DFT results

With Meep, on r²SCAN, we obtain for tetragonal NdMn$_2$Si$_2$ (space group I4/mmm) a contrast of the mask's dense lines of 94.9 % and a mask's difference in best focus between two pitches of 6.8 nm.
Calculations on tetragonal Y$_2$Ir$_3$Ge$_5$ (space group P4mm) with Meep, on r²SCAN yield a contrast of the mask's dense lines of 94.2 % and a mask's difference in best focus between two pitches of 6.7 nm.
Calculations on SrRhBi2 (space group Cmcm) with Meep, on r²SCAN+rVV10 yield a contrast of the mask's dense lines of 93.2 % and a mask's difference in best focus between two pitches of 10.7 nm.